Computed values

At the r2SCAN+rVV10 level, ML ZrSe₂/Cr(110) (remark: the sheet didn't stay whole) shows a unrelaxed work of separation of 2.50 J/m², a spacing of 2.12 Å, a work function of the contact of 4.96 eV and a change of vacuum level on adding the sheet of -0.0683 eV. At the r2SCAN+rVV10 level, ML MoSSe (Se side down)/Ga(010) shows a unrelaxed work of separation of 0.313 J/m², a spacing of 3.497 Å and a work function of the contact of 4.893 eV. At the r2SCAN+rVV10 level, ML GeS/NbC(100) shows a unrelaxed work of separation of 0.866 J/m², a spacing of 2.848 Å, a work function of the contact of 3.708 eV and a change of vacuum level on adding the sheet of 0.066 eV. According to r2SCAN+rVV10, ML MoS₂/AuIn₂(111) has a unrelaxed work of separation of 0.475 J/m², a spacing of 2.734 Å, a work function of the contact of 4.211 eV and a change of vacuum level on adding the sheet of 0.446 eV. According to r2SCAN+rVV10, monolayer h-BN on Ag(110) has a unrelaxed work of separation of 0.401 J/m², a spacing of 3.019 Å, a work function of the contact of 4.187 eV and a change of vacuum level on adding the sheet of -0.845 eV. At the r2SCAN+rVV10 level, ML MoSe₂/Cr(100) shows a unrelaxed work of separation of 1.91 J/m², a spacing of 2.35 Å, a work function of the contact of 4.16 eV and a change of vacuum level on adding the sheet of 0.265 eV.